First-principles data

According to PBEsol + SOC, tetragonal ThGeSe [I4/mmm] has a superconducting critical temperature Tc at μ* = 0.10 of 1.0 K and a superconducting critical temperature Tc at μ* = 0.16 of 0.26 K.